Simulation summary

Ca2Ni3RuSi4 [P-4m2]; DFT (r2SCAN); bulk modulus B0: 126 GPa
C8Hf3NbTa4 [P2/m], P_C (next to 3 Hf, 1 Nb and 2 Ta), substitution level 1/16; DFT (PBEsol); energy of substitution: 1.58 eV
orthoferrite YFO; a symmetry test for piezoelectricity; highest thin-film figure of merit for energy harvesting (e31,f²/ε): 0.0 GPa; dh: 0.0 pC/N; max. piezoelectric shear coefficient d_shear: 0.0 pC/N; highest piezoelectric coupling k² for thickness-shear vibration: 0.0 %
AlBP2 [P3m1], +0.5% [1-100] uniaxial strain; DFT (PBEsol); lowest zone-centre optic mode frequency (negative when imaginary): 119.3 cm⁻¹; mean phonon thermal conductivity κph at a temperature of 300 K: 53.37 W m-1 K-1; 300 K lattice thermal conductivity (LTC) transverse to the c axis: 55.91 W m-1 K-1; lattice thermal conductivity in the c direction at 300 K: 48.29 W m-1 K-1; average lattice thermal conductivity of the isotopically pure crystal at 300 K: 54.11 W m-1 K-1
rhombohedral lanthanum gallium oxide, holes in the valence band; r2SCAN with spin–orbit coupling; thermopower at 300 K for a doping level of 1e+18 cm⁻³: 750 uV/K; thermopower at 300 K for a doping level of 1e+19 cm⁻³: 552 uV/K; thermopower at 300 K for a doping level of 1e+20 cm⁻³: 354 uV/K; thermopower at 300 K for a doping level of 1e+21 cm⁻³: 166 uV/K
titanous fluoride (TiF3) [C2/c]; hybrid DFT (HSE06); electronic dielectric constant: 2.36; refractive index: 1.54; birefringence Δn: 0.023; sub-bandgap reflectance: 0.045; electronic polarizability αe: 4.12 Å³ per formula unit
amorphous Al2O3, interstitial H; hybrid DFT (HSE06) (remark: this method failed its lab check; a learned potential made the glass); std. dev. of the +1/0 charge transition level (above VBM, over sites): 0.37 eV; std. dev. of the 0/-1 charge transition level (above VBM, over sites): 0.29 eV; std. dev. of the +1/-1 charge transition level (above VBM, over sites): 0.21 eV
H6TiY [Fm-3m]; SevenNet-l3i5 (machine-learned potential); lowest zone-centre optic mode frequency (negative when imaginary): -329.4 cm⁻¹
IrKSe2 [R-3m]; DFT (PBEsol); atomic volume: 22.3 A^3/atom
As3In7P2Sb2 [R3m], -0.75% [1-100] uniaxial strain; DFT (r2SCAN); lowest zone-centre optic mode frequency (negative when imaginary): 23.33 cm⁻¹
GeSc2Se2Te2 [R-3m]; DFT (r2SCAN); formation energy from the elements: -0.66 eV/atom
AuLuO2 [P63/mmc]; DD-r2SCANH+SOC; theoretical band gap: 3.75 eV
HgMgTe4Zn2 [P-4m2]; DD-r2SCANH; theoretical band gap: 1.86 eV
BrCl5Cs2Pt [I4mm]; r2SCAN+rVV10 shifted to the HSE06 gap; absorption threshold for vertical transitions at α = 1 μm⁻¹: 3.45 eV; theoretical onset energy in excess of the band gap Eg: 0.55 eV; absorption threshold for vertical transitions at α = 10 μm⁻¹: 3.81 eV; optical absorption coefficient for vertical transitions at a wavelength of 589 nm: 0.00 per μm; ideal solar cell efficiency for a 0.5 μm thick absorber with direct absorption only: 1.7 %
Al2As2Ga3N3 [C2], -3% biaxial strain parallel to (001); hybrid DFT (HSE06); effective mass of electrons: 0.31 mₑ
Ti3V [Cmcm]; DFT (r2SCAN); Ti 3d electron count per atom (filled states): 3.0; titanium 3d band centre (filled states only, Fermi level at zero): -1.08 eV; V 3d electron count per atom (filled states): 3.9; vanadium 3d band centre (filled states only, Fermi level at zero): -1.34 eV
BCaN3Sr2 [P4/mmm]; r2SCAN with spin–orbit coupling; thermopower S (undoped, c direction, 900 K): -782 uV/K
Ca2S3SeZn2 [C2]; BEEF-vdW; formation energy from the elements: -1.36 eV/atom
HfPtS3Se3Sn [P1]; r2SCAN+rVV10 (remark: doubtful: the cell and its end members may not have kept one structure); HfSnPtS6–HfSnPtSe6 mixing energy (P312 endmembers as reference): -1.326 meV per atom
HgS2Zn [I-42d]; r2SCAN+rVV10; theoretical band gap: 0.97 eV
chalcopyrite zinc silicon diphosphide [I-42d], P_i; hybrid DFT (HSE06); (+/2+) CTL above the VBM: 0.08 eV; (+/2+) CTL below the CBM: 1.90 eV; (0/+) CTL above the VBM: 0.98 eV; (0/+) CTL below the CBM: 1.01 eV; (-/0) CTL above the VBM: 1.31 eV; (-/0) CTL below the CBM: 0.67 eV
Pd4Ag3Au2 [C2/m]; DFT (r2SCAN); interband imaginary permittivity ε″ at 3 eV: 11; interband imaginary permittivity ε″ at 5 eV: 4.8
CoFeSnV [F-43m]; DFT (r2SCAN); V-projected spin moment magnitude from a calculation with spin-orbit coupling: 0.68 μB; Fe-projected spin moment magnitude from a calculation with spin-orbit coupling: 1.89 μB; Co-projected spin moment magnitude from a calculation with spin-orbit coupling: 1.20 μB; net spin magnetisation including spin-orbit coupling: 2.11 μB per formula unit
PaPo3Rb [P63/mmc]; r2SCAN+rVV10; EFG Vzz (Rb): 1.91 ×10²¹ V/m²; asymmetry parameter of the electric field gradient at Rb: 0.00; magnitude of e²qQ/h at the Rb site: 6.17 MHz; Rb NQR frequency ν_NQR (highest line): 3.08 MHz; EFG Vzz (Po): -11.6 ×10²¹ V/m²; asymmetry parameter of the electric field gradient at Po: 0.10